Calculations on RbMg2Cd2As3 (space group R-3m) with r2SCAN+rVV10 yield a mean Bader basin volume (Rb) of 28.3 Å³, a mean Bader basin volume (Mg) of 7.3 Å³, a mean Bader basin volume (Cd) of 24.1 Å³ and a mean Bader basin volume (As) of 39.1 Å³. Calculations on Ti5In4 (space group I4/mmm) with r2SCAN meta-GGA yield a mean Bader basin volume (Ti) of 15.0 Å³ and a mean Bader basin volume (In) of 24.1 Å³. With r2SCAN meta-GGA, we obtain for NaSc(HPO4)2 (space group Cc) a mean Bader basin volume (Na) of 9.1 Å³, a mean Bader basin volume (Sc) of 8.3 Å³, a mean Bader basin volume (H) of 1.7 Å³, a mean Bader basin volume (P) of 2.8 Å³ and a mean Bader basin volume (O) of 16.7 Å³. Calculations on C7H9AuN4S2 (space group P-1) with r2SCAN+rVV10 yield a mean Bader basin volume (Au) of 26.7 Å³, a mean Bader basin volume (C) of 10.2 Å³, a mean Bader basin volume (N) of 16.3 Å³, a mean Bader basin volume (H) of 5.9 Å³ and a mean Bader basin volume (S) of 26.8 Å³. Calculations on YbPdGa2 (space group Cmcm) with r2SCAN meta-GGA yield a mean Bader basin volume (Yb) of 15.9 Å³, a mean Bader basin volume (Pd) of 21.4 Å³ and a mean Bader basin volume (Ga) of 18.1 Å³. With r2SCAN+U, we obtain for CoAs2Te2O10 (space group P-1) a mean Bader basin volume (Co) of 9.2 Å³, a mean Bader basin volume (As) of 6.0 Å³, a mean Bader basin volume (Te) of 14.7 Å³ and a mean Bader basin volume (O) of 11.8 Å³. Calculations on Sc2Pt4AlSn (space group Amm2) with r2SCAN meta-GGA yield a mean Bader basin volume (Sc) of 10.3 Å³, a mean Bader basin volume (Pt) of 24.0 Å³, a mean Bader basin volume (Al) of 6.6 Å³ and a mean Bader basin volume (Sn) of 17.1 Å³. With r2SCAN meta-GGA, we obtain for Pt2Ag2Au3 (space group C2/m) a mean Bader basin volume (Pt) of 17.6 Å³, a mean Bader basin volume (Ag) of 14.6 Å³ and a mean Bader basin volume (Au) of 17.5 Å³. With r2SCAN meta-GGA, we obtain for ScHfFeCo (space group P4mm) a mean Bader basin volume (Sc) of 10.6 Å³, a mean Bader basin volume (Hf) of 13.8 Å³, a mean Bader basin volume (Fe) of 18.4 Å³ and a mean Bader basin volume (Co) of 18.7 Å³. With r2SCAN meta-GGA, we obtain for CsGd(SO4)2 (caesium gadolinium sulfate) (space group R32) a mean Bader basin volume (Cs) of 37.0 Å³, a mean Bader basin volume (Gd) of 15.4 Å³, a mean Bader basin volume (S) of 3.5 Å³ and a mean Bader basin volume (O) of 17.5 Å³. Calculations on Tl3Mg2SnCl9 (space group P-3m1) with r2SCAN+rVV10 yield a mean Bader basin volume (Tl) of 33.3 Å³, a mean Bader basin volume (Mg) of 5.4 Å³, a mean Bader basin volume (Sn) of 20.5 Å³ and a mean Bader basin volume (Cl) of 30.3 Å³. With r2SCAN meta-GGA, we obtain for Ce2YRu2 (space group C2/c) a mean Bader basin volume (Ce) of 22.0 Å³, a mean Bader basin volume (Y) of 17.4 Å³ and a mean Bader basin volume (Ru) of 25.8 Å³.